cubic ordered Cd0.75Zn0.25Se [P-43m] by strained cells' levels (r²SCAN, without spin-orbit coupling) => holes' deformation potential 1.8 eV
tetragonal CaCuFeGe2 [I-4m2], (001)-plane biaxial strain: +1.2% by PBEsol+DMFT (remark: not the ground state) => largest lasting moment of a d shell in the paramagnet 1.541 μB, largest instantaneous moment of a d shell 2.160 μB, mass enhancement of the quasiparticles 3.156
monoclinic HfMo2S8 [C2/m] by r²SCAN+rVV10 => mean distance from the Hf site to its 6 nearest neighbours 2.504 Å
amorphous Ti69Al25B6 by DFT (r2SCAN) (remark: a learned potential made the glass; some cells are partly ordered) => density 4.13 g/cm³
trigonal CoF6KRh [P312] by r²SCAN+U => magnetic moment 0.33 μB/atom
tetragonal BaCo2Si2 [I4/mmm] by DFT (r2SCAN) => volume 18.7 Å³/atom
tetragonal Cu2GeTe4Zn [I-4], (001)-plane biaxial strain: -1% by r²SCAN+D3(BJ)-ATM+SOC => volume 26.6 Å³/atom
cubic Ba2GeO6Zr [Fm-3m], holes by HSE06+SOC => Seebeck coefficient at 900 K (doping 1e+18 per cm³) 847 μV/K, Seebeck coefficient at 900 K (doping 1e+19 per cm³) 649 μV/K, Seebeck coefficient at 900 K (doping 1e+20 per cm³) 451 μV/K, Seebeck coefficient at 900 K (doping 1e+21 per cm³) 253 μV/K
YTiTaO6 [P21/c] by DFT (r2SCAN) => elastic constant (C46) -0.6 GPa
tetragonal Ge2Ru2Tm [I4/mmm] by DFT (r2SCAN) => reflectance (450 nm) 41 %, reflectance (550 nm) 43 %, reflectance (633 nm) 47 %, reflectance (650 nm) 46 %
trigonal silver aluminum sulfide (AgAlS2) [P3m1], +1.5% (11-20) biaxial strain, out-of-plane dimension fixed by DFT (PBEsol) => lowest optical phonon at the zone centre (negative if imaginary) 33.27 cm⁻¹, mean electronic relative permittivity 8.013, long-wavelength refractive index (mean over directions) 2.831 [measured: unstrained AgAlS2 (chalcopyrite, I-42d): refractive index = 2.3]
orthorhombic AlB3CaO7(201) surface [Cmme], O termination above 2 B, a half layer of Ca, 2 O and 2 O, from the bulk band edges by DFT (r2SCAN) => surface ionization energy 6.70 eV